Boltzmann equation in r2SCAN+U, with Li's mass set to 1 gives CuF6K2Li (No. 225) (temperature: 300, mass of: Li, mass: 1.0) a mean relative phonon linewidth at 300 K (BTE, r2SCAN+U, one element's mass changed) of 4.57 %, a κC/(κP + κC) at T = 300 K (phonon BTE, r2SCAN+U, mass substitution on one element) of 10.92 %, a four-phonon scattering fraction for heat-carrying phonons at 300 K (BTE, r2SCAN+U, one element's mass changed) of 14.9 % and a κ-weighted median phonon MFP at 300 K with mass substitution on one element (Boltzmann transport, r2SCAN with Hubbard U) of 13.7 nm.